Computed values

| Crystal | Symmetry | Case | Theory | Phonon frequency below which 50% of the heat is carried for a grain size of 100 nm [cm-1] | Phonon frequency below which 90% of the heat is carried for a grain size of 100 nm [cm-1] |
|---|---|---|---|---|---|
| Sr<sub>4</sub>RuO<sub>6</sub> | R-3c | 300 K | r2SCAN | 79 | 236 |
| NaSr<sub>3</sub>Be<sub>3</sub>(BO<sub>3</sub>)<sub>3</sub>F<sub>4</sub> | R3m | 300 K | r2SCAN | 63 | 395 |
| GaS<sub>2</sub> | P-1 | 300 K | r²SCAN+rVV10 | 64 | 147 |
| Sr<sub>5</sub>As<sub>2</sub>P<sub>6</sub> | C2/m | 300 K | r²SCAN+rVV10 | 57 | 126 |
| Be<sub>3</sub>P<sub>2</sub> | P4<sub>2</sub>/nmc | 300 K | r2SCAN | 135 | 228 |
| 4H-BaSrMn<sub>2</sub>O<sub>6</sub> | - | 300 K | r²SCAN+U | 125 | 368 |
| Mg<sub>30</sub>MnFeO<sub>32</sub> | Pmmm | 600 K | r²SCAN+U | 145 | 396 |
| SrInF<sub>5</sub> | C2/c | 300 K | r2SCAN | 69 | 237 |
| BaNiP<sub>2</sub>O<sub>7</sub> | P-1 | 300 K | r²SCAN+U | 60 | 207 |
| K<sub>4</sub>Fe<sub>2</sub>O<sub>5</sub> | P2<sub>1</sub>/c | 300 K | r²SCAN+U | 59 | 208 |
| AgCuF<sub>6</sub> | P312 | 300 K | r2SCAN | 78 | 153 |
| NaCrF<sub>4</sub> | P2<sub>1</sub>/c | 300 K | r²SCAN+U | 68 | 399 |
| MgSiP2 | Pna21 | at 600 K | r2SCAN | 89 | 231 |
| NbRhSn | F-43m | 600 K | r2SCAN | 90 | 176 |
| CaMg<sub>3</sub>Si<sub>4</sub>O<sub>12</sub> | C2 | 300 K | r2SCAN | 112 | 343 |
| Ca<sub>2</sub>In<sub>2</sub>S<sub>5</sub> | P-3m1 | 300 K | r²SCAN+rVV10 | 74 | 132 |